Sc3Y2Ga2N7 in R3m by r²SCAN → cell volume (hexagonal axes) 493.9 Å³, number of atoms in the cell 42
Fe7CoPdNi5 in P4mm by PET-OMat-S (machine-learned potential) → cell volume 159.8 Å³, number of formula units Z 1, volume per atom 11.41 Å³
In2Ga2Bi2AsSb in C2 by GGA-PBEsol → cell volume 501.6 Å³, number of formula units Z 2, volume per atom 31.35 Å³
FrLiZnSe2 in I-4m2 by r2SCAN+rVV10 → cell volume 260.4 Å³, number of formula units Z 2, volume per atom 26.04 Å³
PbSn in P4/mmm by GGA-PBEsol → cell volume 56.68 Å³, number of formula units Z 1
CsHF3 in P2_1/c by r²SCAN → cell volume (Z = 4) 381.2 Å³
PbCdIn2Cl6 in P4mm by r2SCAN+rVV10 → cell volume 312.5 Å³, number of formula units Z 1, volume per atom 31.25 Å³
SnPtGe in F-43m by revTPSS → cell volume 239.5 Å³, number of formula units Z 4, volume per atom 19.96 Å³
CuBe in R-3m by GGA-PBEsol → cell volume (hexagonal axes, Z = 9) 171.7 Å³
γ-Ge3N4 in Fd-3m by vdW-DF-cx → cell volume (56 atoms) 560.0 Å³
Sc3VO in P4/mmm by r²SCAN → cell volume (Z = 1) 87.85 Å³, volume per atom 17.57 Å³
NaTi8O13 in P1 by r2SCAN+U → cell volume 255.0 Å³, number of atoms in the cell 22
chalcostibite-type CuSbSe2 by r2SCAN+rVV10 → cell volume (16 atoms) 376.0 Å³, volume per atom 23.50 Å³
Lu2Co3NiSi4 in C222 by GGA-PBEsol → cell volume 276.2 Å³, number of atoms in the cell 20
BaRu2Si2 in I4/mmm by r²SCAN → cell volume (Z = 2) 207.0 Å³
LaSbAl2O6 in I-42m by SevenNet-l3i5 (machine-learned potential) → cell volume 218.7 Å³, number of atoms in the cell 20